* wurtzite indium antimonide [P63mc, no. 186]: revPBE cell volume V (Z = 2) 151.0 Å³, volume per atom 37.76 Å³
* TaBr2F2 [Pc]: r²SCAN+rVV10 cell volume V (20 atoms) 491.4 Å³